formula	symmetry	method	remark	result
Sr2CaLaIr	P4/mmm	r²SCAN	-	energy above hull 92 meV/atom; cohesive energy 3.59 eV/atom; states at Fermi level 0.70 per eV per atom; unenhanced Sommerfeld coefficient 8.20 mJ/(mol K²); density 4.48 g/cm³; formation energy with spin-orbit coupling -0.221 eV/atom
Sr4Zn6F19	I23	r²SCAN	-	vibrational entropy (50 K) 64 J/(mol K); vibrational entropy (100 K) 241 J/(mol K); vibrational entropy (200 K) 577 J/(mol K); vibrational entropy (298 K) 826 J/(mol K); vibrational entropy (600 K) 1305 J/(mol K); vibrational entropy (1000 K) 1668 J/(mol K)
A-site-ordered perovskite Sn4Cu3SrO12	-	r²SCAN	-	isochoric heat capacity (50 K) 48 J/(mol K); isochoric heat capacity (100 K) 156 J/(mol K); isochoric heat capacity (200 K) 308 J/(mol K); isochoric heat capacity (298 K) 386 J/(mol K); isochoric heat capacity (600 K) 464 J/(mol K); isochoric heat capacity (1000 K) 486 J/(mol K)
Te0.35Ge0.33Se0.32 glass	-	r2SCAN+rVV10	a learned potential made the glass	vibrational entropy at 300 K 5.23 k_B per atom; zero-point energy 24.1 meV/atom
YbNb(BO3)2	R-3	r²SCAN	-	energy above hull 50 meV/atom; cohesive energy 6.62 eV/atom; states at Fermi level 0.52 per eV per atom; unenhanced Sommerfeld coefficient 12.1 mJ/(mol K²); density 5.76 g/cm³; formation energy with spin-orbit coupling -2.831 eV/atom
LaSrSi4	I-4m2, #119	r²SCAN	-	energy above hull 0.0 meV/atom; cohesive energy 4.64 eV/atom; states at Fermi level 0.30 per eV per atom; unenhanced Sommerfeld coefficient 4.26 mJ/(mol K²); density 4.19 g/cm³
RhIr3	P4/mmm, #123	PBEsol+DMFT	-	electronic heat capacity coefficient γ 9.744 mJ/(mol K²)
amorphous Fe61Y21Si18	-	r²SCAN	a learned potential made the glass	vibrational entropy at 300 K 3.72 k_B per atom; zero-point energy 35.9 meV/atom